compound; space group; system; theory; remark; result
Sc3CeLi4Se8; R-3m, No. 166; -; r2SCAN; -; enthalpy of formation -1.83 eV per atom
VNb2HfC3N; P4/mmm, No. 123; -; r2SCAN; -; "volumetric mass density 8.75 g/cm3; E_coh per atom 7.35 eV per atom; electronic density of states at the Fermi level N(E_F) 0.369 per eV per atom"
CsCaVO4; P21/m; -; r2SCAN; -; "mean atoms-in-molecules (AIM) charge on Cs 0.88 e; mean atoms-in-molecules (AIM) charge on Ca 1.61 e; mean atoms-in-molecules (AIM) charge on V 2.20 e; mean atoms-in-molecules (AIM) charge on O -1.17 e"
InY2N; R-3m, No. 166; -; r2SCAN; -; "position of the reflectivity dip 740 nm; reflectivity at the dip 46 %"
non-crystalline GeSbTeSe (atomic ratio Ge:Sb:Te:Se = 20:29:44:7); -; -; r²SCAN with HSE06's shift; "a learned potential made the glass; this method failed a lab check: Tauc gap, between like materials"; computed E_Tauc 0.444 eV
NbHf3B4; Amm2, No. 38; -; r2SCAN; -; "unscreened free-electron (Drude) plasma energy 4.70 eV; lowest unscreened intraband plasma energy over electric-field directions 3.61 eV; lowest plasmon energy 21.12 eV; percentage of solar radiation absorbed by an opaque slab 49 %; daylight transmittance of a 10 nm film 28 %; spectral width of the hyperbolic regime 0.00 eV"
LiRb2BrF6; Pmmn, No. 59; -; r2SCAN; -; "energy above the convex hull 56 meV/atom; E_coh per atom 3.16 eV per atom; volumetric mass density 3.74 g/cm3"
BaSr2AlO4F; I4/mcm; O vacancy, in the growth that favours it most; r²SCAN with HSE06 band edges; -; "E_form at the VBM (q = +2) -4.85 eV; E_form at the VBM (q = +1) -2.46 eV; E_form at the VBM (q = 0) 0.89 eV; E_form at the VBM (q = -1) 6.81 eV; E_form at the VBM (q = -2) 13.07 eV; E_form at the VBM (q = -3) 19.41 eV"
Nb2AlScO8; P2, No. 3; -; HSE06; -; computed bandgap 4.72 eV
LiRb3Cs2F6; C2, No. 5; -; HSE06; -; computed bandgap 6.77 eV
IrRh2FeO8; Cmmm, No. 65; -; r²SCAN+U; -; "electric field gradient V_zz at Fe 4.42 ×10²¹ V/m²; EFG asymmetry parameter η at the Fe site 0.53; electric field gradient V_zz at Rh -6.71 ×10²¹ V/m²; EFG asymmetry parameter η at the Rh site 0.18"
UCoS3; Pnma, No. 62; -; r2SCAN; -; "ratio of bulk modulus to shear modulus 2.01; longitudinal sound velocity 4.38 km s⁻¹; shear wave velocity 2.39 km s⁻¹; Debye sound velocity v_D 2.67 km s⁻¹; θ_D 303 K; minimal lattice thermal conductivity (k_min) 0.74 W m⁻¹ K⁻¹"
RaMg2(AsO4)2; R-3; -; r2SCAN; -; CBM effective mass 0.43 mₑ
cubic Ni3Si(100) on tetragonal Bi2OS2(001); -; -; r²SCAN+rVV10; -; smallest cross-interface atomic separation 2.15 Å
GaAu4La2Si3; P-4m2, No. 115; La_Au^0 center (site 1 of 3), 30 atoms per supercell, pure elements as reference; optB86b-vdW; doubtful: it includes the strain energy of another functional's geometry; E_form 1.54 eV
Zn7P10; Fdd2, No. 43; n-type conduction; r²SCAN + SOC; -; "Seebeck coefficient α for a doping density of 1e+18/cm³ at 900 K -663 μV K⁻¹; Seebeck coefficient α for a doping density of 1e+19/cm³ at 900 K -465 μV K⁻¹; Seebeck coefficient α for a doping density of 1e+20/cm³ at 900 K -272 μV K⁻¹; Seebeck coefficient α for a doping density of 1e+21/cm³ at 900 K -110 μV K⁻¹"
Cu2NdNaF8; I422, No. 97; -; r2SCAN; 4f levels left out; "energy above the convex hull 4 meV/atom; volumetric mass density 4.78 g/cm3; M_tot (excl. 4f) 0.00 μB per formula unit"
Al4Zn2La; Cmmm, No. 65; -; r2SCAN; -; V/N 18.8 Å³ per atom
Al4ZnCu3Y2; P-4m2, No. 115; -; r2SCAN; -; "spectral width of the hyperbolic regime 0.00 eV; average interband contribution to Im(ε) in the 800–2500 nm range 29"
Zn3PtY4; P4/mmm, No. 123; -; r2SCAN; -; bulk modulus B_0 75 GPa
CaAg2Te2; P-3m1; -; HSE06; -; "computed E_g (direct) 1.83 eV; computed E_g (with SOC) 1.56 eV; computed direct band gap with SOC 1.56 eV"
NpNaRb2Cl6; P21/c, No. 14; -; r²SCAN+rVV10; -; net spin moment 0.40 μ_B/atom
Ga2InN3; Cc, No. 9; n-type conduction; HSE06 + SOC; -; "Seebeck coefficient α for a doping density of 1e+18/cm³ at 600 K -344 μV K⁻¹; Seebeck coefficient α for a doping density of 1e+19/cm³ at 600 K -162 μV K⁻¹; Seebeck coefficient α for a doping density of 1e+20/cm³ at 600 K -50 μV K⁻¹"
AgNi2Sc3; P4/mmm, No. 123; under biaxial strain of +2.4% in the (100) plane; PBEsol; -; computed bandgap 0.00 eV